First-principles data

crystal	theory	remark	result
C2/m As2Te3(201) on Fddd Sc2Te3(001)	r2SCAN+rVV10 with HSE06 band edges	-	band offset VBM(film) − VBM(substrate) -0.67 eV; band offset CBM(film) − CBM(substrate) -0.34 eV
cubic InP(110)/tetragonal CdGeAs$_2$(110) stack	r2SCAN+rVV10 with HSE06 band edges	not checked against measurements	band offset VBM(film) − VBM(substrate) -0.48 eV; band offset CBM(film) − CBM(substrate) 0.45 eV
cubic BeS(111)B/cubic BAs(111)A stack, coincidence cell 2	HSE06	not checked against measurements	band offset VBM(film) − VBM(substrate) -2.93 eV; band offset CBM(film) − CBM(substrate) -0.61 eV
Pm-3m CsCl(110) on I-42d CuGaS2(101)	r2SCAN+rVV10 with HSE06 band edges	-	band offset VBM(film) − VBM(substrate) -2.16 eV; band offset CBM(film) − CBM(substrate) 2.25 eV
cubic K$_2$O(111)/orthorhombic Ag$_2$SO$_4$(001) stack	r2SCAN+rVV10 with HSE06 band edges	-	band offset VBM(film) − VBM(substrate) 1.88 eV; band offset CBM(film) − CBM(substrate) 1.93 eV
cuprite Cu$_2$O(111)/PbFCl-type BaHCl(001) stack	r2SCAN+rVV10 with HSE06 band edges	-	band offset VBM(film) − VBM(substrate) 1.31 eV; band offset CBM(film) − CBM(substrate) -1.17 eV
R-3m Bi2GeTe4(0001) on Fm-3m Cs2SnCl6(111)	r2SCAN+rVV10 with HSE06 band edges	-	band offset VBM(film) − VBM(substrate) 2.81 eV; band offset CBM(film) − CBM(substrate) -0.764 eV
rock-salt MgO(100)/rhombohedral KErS$_2$(0001) stack, coincidence cell 2	r2SCAN+rVV10 with HSE06 band edges	4f levels left out	band offset VBM(film) − VBM(substrate) -3.80 eV; band offset CBM(film) − CBM(substrate) -0.308 eV
orthorhombic PbBr$_2$(001)/cubic InP(111)B stack	r2SCAN+rVV10 with HSE06 band edges	-	band offset VBM(film) − VBM(substrate) -2.39 eV
P4/nmm CaHBr(001) on Fm-3m HfO2(110)	r2SCAN+rVV10 with HSE06 band edges	-	band offset VBM(film) − VBM(substrate) -1.13 eV; band offset CBM(film) − CBM(substrate) -1.41 eV
Fm-3m Mg2Si(110) on P42/nmc HfO2(100)	r2SCAN+rVV10 with HSE06 band edges	-	band offset VBM(film) − VBM(substrate) 4.74 eV; band offset CBM(film) − CBM(substrate) -1.03 eV
perovskite LaLuO$_3$(100)/tetragonal Sr$_2$TiO$_4$(001) stack	r2SCAN+rVV10 with HSE06 band edges	-	band offset VBM(film) − VBM(substrate) -0.305 eV; band offset CBM(film) − CBM(substrate) 2.72 eV
tetragonal ZrO$_2$(100)/orthorhombic PtO$_2$(010) stack	r2SCAN+rVV10 with HSE06 band edges	-	band offset VBM(film) − VBM(substrate) -1.54 eV; band offset CBM(film) − CBM(substrate) 2.04 eV
Pa-3 PtP2(100) on Fd-3m Ge(100)	r2SCAN+rVV10 with HSE06 band edges	-	band offset VBM(film) − VBM(substrate) -0.67 eV; band offset CBM(film) − CBM(substrate) 0.42 eV
Fm-3m RbI(100) on P21/c Ba2TiO4(10-1)	r2SCAN+rVV10 with HSE06 band edges	-	band offset VBM(film) − VBM(substrate) 0.233 eV; band offset CBM(film) − CBM(substrate) -0.926 eV
P42/nmc ZrO2(100) on P42/mnm TiO2(110)	r2SCAN+rVV10 with HSE06 band edges	-	band offset VBM(film) − VBM(substrate) -0.568 eV; band offset CBM(film) − CBM(substrate) 1.75 eV